First-principles data

According to OFR2, MgCd3Se4 (C2/m) has a cell volume of 349.6 Å³ and a number of formula units Z of 2.
At the r²SCAN level, Zr2CSi (#26) shows a unit cell volume (8 atoms) of 117.3 Å³.
At the SevenNet-0 (machine-learned potential) level, IrSbAs (#14) shows a unit cell volume of 243.5 Å³ and a number of formula units Z of 4.
According to r2SCAN+U, Na2CeCoF8 (#10) has a unit cell volume of 154.0 Å³ and a number of formula units Z of 1.
At the r2SCAN+rVV10 level, Cs5Au2Cl3 (P2/m) shows a unit cell volume (Z = 1) of 352.1 Å³.
At the r²SCAN level, BaMnCm2S5 (#140) shows a cell volume of 836.6 Å³, a number of atoms in the cell of 36 and a volume per atom of 23.24 Å³.
According to r²SCAN, Pd5InAl (#123) has a volume of the conventional unit cell (Z = 1) of 112.5 Å³ and a volume per atom of 16.07 Å³.
At the r2SCAN+U level, Au5VO4 (#82) shows a unit cell volume of 325.6 Å³ and a number of formula units Z of 2.
According to HSE06, Pb2Hg3ZnS6 (#156) has a unit cell volume of 334.2 Å³ and a number of atoms in the cell of 12.
At the r²SCAN level, PoO2 (#225) shows a cell volume V of 162.5 Å³ and a number of formula units Z of 4.
According to PBEsol, TaW2MoN4 (#38) has a unit cell volume of 163.1 Å³ and a number of atoms in the cell of 16.
According to PBE, RbAgO (#139) has a cell volume of 614.8 Å³, a number of formula units Z of 8 and a volume per atom of 25.61 Å³.
At the rVV10 level, PtTe (#166) shows a cell volume (hexagonal axes, 12 atoms) of 292.8 Å³.
At the r2SCAN+rVV10 level, Fe2HfBr10 (#13) shows a conventional cell volume of 754.8 Å³, a number of formula units Z of 2 and a volume per atom of 29.03 Å³.
According to r²SCAN, LaNbO4 (#141) has a unit-cell volume of 395.3 Å³, a number of atoms in the cell of 24 and a volume per atom of 16.47 Å³.
According to OFR2, Hf2MoSi2 (#127) has a unit cell volume of 163.6 Å³, a number of atoms in the cell of 10 and a volume per atom of 16.36 Å³.
At the PET-OMAD-S (machine-learned potential) level, Ga2Al6P6BiSb (Cm) shows a cell volume V of 718.9 Å³ and a number of atoms in the cell of 32.
At the r2SCANh level, Be7B2C3 (P63mc) shows a volume of the conventional unit cell (24 atoms) of 166.1 Å³ and a volume per atom of 6.920 Å³.
At the PET-MAD-S 1.6 (machine-learned potential) level, WTa3O8 (#47) shows a unit cell volume (12 atoms) of 138.4 Å³.
According to r2SCAN+U, EuCuW2O8 (#2) has a unit cell volume (Z = 2) of 317.8 Å³.
According to PET-OMat-S (machine-learned potential), SiC (#194) has a cell volume V (Z = 2) of 33.94 Å³ and a volume per atom of 8.485 Å³.
According to MEAM (force field), MnNi3 (#139) has a volume of the unit cell (Z = 4) of 180.8 Å³ and a volume per atom of 11.30 Å³.
According to r2SCAN+rVV10, MnS (#129) has a unit cell volume of 78.40 Å³ and a number of formula units Z of 2.
At the r2SCAN+rVV10 level, Ge2SiS6 (#122) shows a unit cell volume (36 atoms) of 819.4 Å³ and a volume per atom of 22.76 Å³.